Calculated properties

* ScVGe (space group I4/mmm), double counting: fixed, bands: pbesol, kelvin: 600: PBEsol+DMFT at 600 K with a fixed double counting proportion of states on the magnetic ions at the poorer edge of the DMFT band gap, defined as 0 if the gap is absent or set by a broad band 0.00 %, electronic heat capacity coefficient by DMFT 14.1 mJ/(mol K²)
* rock-salt NbC (space group Fm-3m), +2% biaxial strain in the (110) plane, other dimensions held: PBEsol+DMFT linear specific heat coefficient γ 1.934 mJ/(mol K²) [expt.: unstrained NbC (Fm-3m): Sommerfeld coefficient = 2.6 mJ/(mol K²) (low-temperature specific heat)]
* Mg18Ba5Si13 (space group P-62m, no. 189): DFT-r2SCAN energy above the convex hull 3 meV per atom, cohesive energy (E_coh) 3.16 eV per atom, N(EF) 0.11 per eV per atom, bare Sommerfeld coefficient 9.7 mJ/(mol K²), density ρ 3.02 g/cc
* AgRhTe4 (100) (space group P2/m, no. 10), 15.4 Å thick: PBEsol+DMFT linear specific heat coefficient γ 4.236 mJ/(mol K²)